Simulation summary

Task: estimate the r2SCAN+rVV10 result for NaYCd2Te2Se2 [No. 166].
Answer: V/N 30 Å^3/atom

Q: What does r2SCAN give for Ti(SeO3)2 [No. 14]?
A: The theoretical E_g is 3.2 eV.

Task: estimate the vdW-DF-C09 result for MgLaCo2P2 [No. 164].
Answer: DOS near E_F (about ±0.2 eV) 0.617 states/eV per atom

Q: What does r2SCAN+rVV10 give for PbTcO4Br [No. 12]?
A: The hole mass parallel to the c-axis is 0.67 m0.

Task: estimate the HSE06 result for Ba3Al2UO8 [No. 164].
Answer: theoretical minimum direct band gap 3.27 eV

Task: estimate the r2SCAN+rVV10 result for KNa2As [No. 225].
Answer: calculated density 2.74 g/cm³, energy above the convex hull of competing phases 9 meV/atom and atomization energy per atom 2.08 eV/atom

Q: What does HSE06+SOC give for BiTeSe3 [P21/m]?
A: The thermoelectric power of the undoped crystal along its least conducting principal axis at room temperature is -9 μV K⁻¹, the thermoelectric power of the undoped crystal along its least conducting principal axis at 600 K is -18 μV K⁻¹ and the thermoelectric power of the undoped crystal along its least conducting principal axis at 900 K is -24 μV K⁻¹.

Task: estimate the r2SCAN+rVV10 with HSE06 band edges result for the Mg_Dy defect in DyAl3Cl12 [No. 151] (remark: 4f levels left out).
Answer: (0/+) charge transition level above the VBM 0.20 eV, (0/+) charge transition level below the CBM 5.50 eV, (−/0) charge transition level above the VBM 1.22 eV and (−/0) charge transition level below the CBM 4.48 eV

Task: estimate the r2SCAN result for PbGe(PO4)2 [C2/m].
Answer: V_zz(P) -2.93 ×10²¹ V/m² and asymmetry parameter of the electric field gradient at P 0.04

Task: estimate the r2SCAN result for a-Zr72Ti18N10 (remark: a learned potential made the glass; some cells are partly ordered).
Answer: harmonic heat capacity at 500 K 0.320 kJ/(kg K) and harmonic heat capacity at 600 K 0.322 kJ/(kg K)

Task: estimate the r2SCAN result for CaCuAl [No. 189].
Answer: Im ε_inter at ħω = 3 eV 8.8 and Im ε_inter at ħω = 5 eV 3.8

Q: What does r2SCAN+rVV10 give for K4CeAc3S8 [No. 166]?
A: The K 3p orbital occupancy per atom is 6.0, the centroid of the occupied K 3p PDOS (E_VBM = 0) is -14.26 eV, the Ce 5d orbital occupancy per atom is 1.7, the Ce 4f orbital occupancy per atom is 1.2, the centroid of the occupied Ce 4f PDOS (E_VBM = 0) is -0.26 eV and the Ac 6d orbital occupancy per atom is 1.8.

Q: What does r2SCAN give for ScSb [P63/mmc] (started as wurtzite)?
A: The DOS near E_F (about ±0.2 eV) is 0.091 states/eV per atom, the modulus of rigidity (Hill average) is 12.90 GPa, the VRH-averaged elastic modulus E is 35.84 GPa, the ΔE relative to the B1 phase is 211.3 meV/atom and the Poisson's ratio (Voigt–Reuss–Hill average) is 0.389.

Task: estimate the HSE06 result for MgMnZn6 [No. 38] (remark: doubtful: it includes the strain energy of another functional's geometry).
Answer: formation energy 0.1 eV/atom

Q: What does PBEsol give for Nb5Ag [No. 65]?
A: The elastic-constant Debye temperature T_D is 332.2 K.

Task: estimate the r2SCAN+rVV10 with HSE06 band edges result for Te on Cd's site in MgCd3Te4 [Amm2] (site 2a at 0 0 0.5).
Answer: PL FWHM (300 K, electron capture, initial charge +1) 0.38 eV

Task: estimate the r2SCAN+rVV10 result for C10H18CdO9 [No. 15].
Answer: first-order pressure coefficient of the electronic gap -30.6 meV/GPa, theoretical slope of E_g versus the natural logarithm of volume 0.45 eV, theoretical volume deformation potential of the minimum direct band gap 0.46 eV and K 14.9 GPa

Task: estimate the r2SCAN, quasi-harmonic to first order result for MgSiF6 [R-3].
Answer: average linear CTE at room temperature (r2SCAN) 24.7 ppm/K, average Grüneisen parameter at room temperature (r2SCAN) 0.72, constant-volume thermal pressure coefficient at room temperature from the r2SCAN functional 1.94 MPa/K, axial thermal expansivity along a at room temperature from r²SCAN 35.8 ppm/K, α_b (300 K, r2SCAN) 35.8 ppm/K and α_c (300 K, r²SCAN) 2.4 ppm/K

Q: What does r2SCAN give for Sr4P2BrI [R-3m] (remark: without LO-TO splitting)?
A: The highest-frequency Γ mode without LO–TO splitting is 270 1/cm.

Q: What does r2SCAN give for AgCu2NbSe4 [P-42m] (remark: signs depend on the cell's orientation)?
A: The NLO coefficient d14 is -7.96 pm/V.

Task: estimate the r2SCAN result for Cd5TeS4 [I-4m2] (remark: signs depend on the cell's orientation).
Answer: NLO coefficient d31 -19.2 pm/V

Q: What does r2SCAN+rVV10 with HSE06 band edges give for the SrGd2O4 (001) (Pnma)/CdS (110) (F-43m) interface (remark: 4f levels left out)?
A: The valence band offset (SrGd2O4 relative to CdS) is -0.230 eV and the conduction band offset (SrGd2O4 relative to CdS) is 2.75 eV.

Task: estimate the HSE06+D3(BJ) result for Sn3S5Se [P31m] (+1.5% biaxial strain in the (0001) plane).
Answer: theoretical E_g 1.9 eV

Task: estimate the r2SCAN result for Ti3Mo2 [No. 166].
Answer: shear modulus 59.0 GPa, modulus of elasticity 158 GPa, Poisson coefficient 0.33, calculated density 6.87 g/cm³, K 159 GPa and universal anisotropy index A^U 0.42